formula  symmetry  case  functional  energy of formation with atoms fixed at their unrelaxed positions [eV]  net magnetic moment change Δμ [Bohr magnetons]
strontium boride  Pm-3m, #221  point defect Vac_B⁰, B-rich  r2SCAN  5.49  0.0
ScFe6Ga6  Immm, #71  point defect Vac_Ga⁰, site 4g at 0 0.33 0, Ga-rich  r2SCAN  2.26  0.2
NaGeTaO5  C2/c, #15  point defect Vac_Ta⁰, Ta-rich  r2SCAN  20.67  1
lithium metatantalate  P-1, #2  point defect Vac_Li⁰, Li-rich  r2SCAN  6.13  1